DFT results

Task: estimate the r²SCAN+rVV10 result for tetragonal RbPrSe4 (P4/nbm).
Answer: nearest neighbours (Se–Se) 2.40 Å, nearest neighbours (Pr–Se) 3.08 Å and nearest neighbours (Rb–Se) 3.53 Å

Task: estimate the r²SCAN result for cubic Rb2YNpO6 (Fm-3m).
Answer: nearest neighbours (Np–O) 2.02 Å, nearest neighbours (Y–O) 2.28 Å and nearest neighbours (Rb–O) 3.04 Å

Q: What does r²SCAN+rVV10 give for cubic Rb4SrU3S12 (Im-3m)?
A: The nearest neighbours (U–S) is 2.42 Å, the nearest neighbours (Sr–S) is 2.82 Å and the nearest neighbours (Rb–S) is 3.70 Å.

Q: What does r²SCAN give for hexagonal Ti2Co12P7 (P-6)?
A: The nearest neighbours (Co–P) is 2.11 Å and the nearest neighbours (Ti–P) is 2.69 Å.

Q: What does r²SCAN give for tetragonal ZrTaAl6 (P4/mmm)?
A: The nearest neighbours (Al–Al) is 2.75 Å, the nearest neighbours (Ta–Al) is 2.75 Å and the nearest neighbours (Zr–Al) is 2.75 Å.

Q: What does r²SCAN give for monoclinic lithium zirconate?
A: The nearest neighbours (Li–O) is 2.05 Å and the nearest neighbours (Zr–O) is 2.08 Å.

Q: What does r²SCAN+rVV10 give for monoclinic Tl3Mn2PaSe6 (C2/m)?
A: The nearest neighbours (Mn–Se) is 2.73 Å, the nearest neighbours (Pa–Se) is 2.77 Å and the nearest neighbours (Tl–Se) is 3.24 Å.

Task: estimate the r²SCAN result for tetragonal Yb4Si2O7S3 (I41/amd).
Answer: nearest neighbours (Si–O) 1.62 Å, nearest neighbours (Yb–O) 2.26 Å and nearest neighbours (Yb–S) 2.76 Å

Task: estimate the r²SCAN+rVV10 result for C4H10N2O2 (Pnma).
Answer: nearest neighbours (H–N) 1.03 Å, nearest neighbours (C–H) 1.09 Å, nearest neighbours (C–O) 1.26 Å and nearest neighbours (C–N) 1.32 Å

Q: What does r²SCAN give for Ruddlesden–Popper Nd2Ti2O5S2?
A: The nearest neighbours (Ti–O) is 1.79 Å, the nearest neighbours (Nd–O) is 2.51 Å and the nearest neighbours (Nd–S) is 2.86 Å.

Task: estimate the r²SCAN+U result for triclinic RbCeSn2Br8 (P-1).
Answer: nearest neighbours (Sn–Br) 2.67 Å, nearest neighbours (Ce–Br) 2.90 Å and nearest neighbours (Rb–Br) 3.36 Å

Q: What does r²SCAN+rVV10 give for rhombohedral CmHCl2 (R3m)?
A: The nearest neighbours (Cm–H) is 2.21 Å and the nearest neighbours (Cm–Cl) is 2.84 Å.